Calculated properties

CdO6Pa2 (space group I41/amd, no. 141) | DFT (r2SCAN) | unit-cell volume (36 atoms) 627.1 Å³ | volume per atom 17.42 Å³
Al6Co3Cu2Ir3 (space group Pm, no. 6) | DFT (r2SCAN) (remark: doubtful) | cell volume V (14 atoms) 187.2 Å³
Co3Ni3Al5Ge (space group Cmm2) | DFT (r2SCAN) | unit cell volume (Z = 2) 279.4 Å³ | volume per atom 11.64 Å³
ordered NaInBiSb2.5As0.5 (space group P21/m, no. 11) | DFT (r2SCAN) | cell volume 785.3 Å³ | number of atoms in the cell 24
Al4AsBiPSb (space group Pm, no. 6) | DFT (PBEsol) | conventional cell volume (Z = 1) 206.3 Å³
1T-TiSe2 (space group P-3m1) | optB88-vdW | unit cell volume (Z = 1) 67.16 Å³ | volume per atom 22.39 Å³
Pd8CuAuIn6 (space group I4/mmm) | DFT (PBEsol) | unit cell volume 526.3 Å³ | number of formula units Z 2
Fe4PdF15 (space group C2) | r²SCAN+U | conventional cell volume 1011 Å³ | number of formula units Z 4 | volume per atom 12.64 Å³
Al2Cu (space group P4/mmm, no. 123) | DFT (r2SCAN) | conventional cell volume (Z = 1) 47.57 Å³
AsGeS3 (space group C2/m, no. 12) | DFT (LDA) | volume of the conventional unit cell (20 atoms) 430.1 Å³ | volume per atom 21.51 Å³
MnNiSTe (space group P3m1) | AM05 | volume of the unit cell 65.12 Å³ | number of formula units Z 1
FeTe4V4 (space group I4/m, no. 87) | PET-OMat-S (machine-learned potential) | unit cell volume 366.8 Å³ | number of formula units Z 2
Ga2NP (space group P3m1, no. 156) | PET-OMAD-S (machine-learned potential) | volume of the unit cell (4 atoms) 61.96 Å³
ordered Zn0.5Cd0.5O2 (space group P21/c, no. 14) | hybrid DFT (HSE06) | unit cell volume (12 atoms) 133.6 Å³
Al5TaTiZr (space group P4/mmm, no. 123) | DFT (PBEsol) | volume of the conventional unit cell 132.1 Å³ | number of formula units Z 1
BiBrIPTe2 (space group Pm, no. 6) | DFT (LDA) | unit cell volume (6 atoms) 186.0 Å³
LiMgZrN2 (space group P3m1) | DFT (r2SCAN) | cell volume V (Z = 1) 54.35 Å³
Ga3SiSn4Bi4 (space group Cm) | DFT (PBEsol) | cell volume V 594.5 Å³ | number of formula units Z 2 | volume per atom 24.77 Å³
Hf2N3Ta (space group R3m, no. 160) | DFT (r2SCAN) | volume of the unit cell (hexagonal axes) 202.3 Å³ | number of atoms in the cell 18
CaF2-type CoSi2 | r²SCAN+rVV10 | unit-cell volume 149.5 Å³ | number of atoms in the cell 12 | volume per atom 12.46 Å³
AsHfN (space group P4/nmm, no. 129) | hybrid DFT (HSE06) | unit-cell volume 99.28 Å³ | number of atoms in the cell 6
B6ScTi2 (space group P6/mmm, no. 191) | DFT (r2SCAN) | unit-cell volume (Z = 1) 80.82 Å³
ZrCo3B4 (space group P63/m) | DFT (PBE) | volume of the conventional unit cell (Z = 2) 147.5 Å³
AsBrTe (space group C2/m, no. 12) | r²SCAN+rVV10 | cell volume V 343.8 Å³ | number of formula units Z 4
FrZnAs (space group P-6m2) | PET-MAD-S 1.6 (machine-learned potential) | cell volume V (Z = 1) 96.52 Å³ | volume per atom 32.17 Å³
Zn2GaAl3O8 (space group R-3m) | r²SCAN+D4 | cell volume V (hexagonal axes) 401.7 Å³ | number of atoms in the cell 42
Ca2CoF7 (space group Pnma, no. 62) | r²SCAN+U | cell volume (40 atoms) 536.8 Å³
defect chalcopyrite CdIn2Te4 (space group I-4, no. 82) | DFT (PBE) | unit cell volume 521.6 Å³ | number of formula units Z 2
tetragonal BaO3Ti | r²SCAN+rVV10 | volume of the conventional unit cell 64.00 Å³ | number of atoms in the cell 5
Ir5Ni (space group Amm2, no. 38) | MACE-MPA-0 (machine-learned potential) | volume of the unit cell (12 atoms) 167.5 Å³ | volume per atom 13.96 Å³
Ca2InLaS4 (space group P2/m, no. 10) | rev-vdW-DF2 | volume of the conventional unit cell (Z = 1) 201.4 Å³
BiGaO4 (space group Cmmm, no. 65) | hybrid DFT (HSE06) | conventional cell volume 139.9 Å³ | number of formula units Z 2 | volume per atom 11.66 Å³